Computed values

BiCa₄LaO₁₂Ta₂ (1 1̄ 1) (space group P1) by DFT (r2SCAN) → surface energy 1.2 J/m2
CuHfMgNi (1 1 0) (space group F4̄3m), film 8.8 angstroms in thickness by SG4 (remark: doubtful: it includes the strain energy of another functional's geometry) → surface energy 1.7 J/m2
Be₂CuGaSe₄ (1 0 2) (space group I4̄) by DFT (r2SCAN) → surface energy 0.5 J/m2
Ca₃La₄ (1 0 1) (space group I4/mmm), film 7.4 angstroms in thickness by hybrid DFT (HSE06) (remark: doubtful: it includes the strain energy of another functional's geometry) → surface energy 0.6 J/m2
Mn₂S₃ (112̄6) (space group R3̄), terminated by 3 S, with 4 Mn beneath by DFT (r2SCAN) → surface energy 0.4 J/m2
C₂WY (1 1 0) (space group Pnma), film 5.8 angstroms in thickness by DFT (PBEsol) → surface energy 2.6 J/m2
Ag₂BeSe₄Si (1 1 0) (space group I4̄) by DFT (r2SCAN) → surface energy 0.5 J/m2
Tb2MgNi2Cd2 (space group Cmmm), (111) surface, no spin by DFT (r2SCAN) → surface energy 1.0 J/m2